First-principles data

We ran r2SCAN with HSE06's shift on a-In19.1Zn14.9Sn7.5O58.5 (remark: a learned potential made the glass) and found that its optical constant n at 633 nm is 2.128.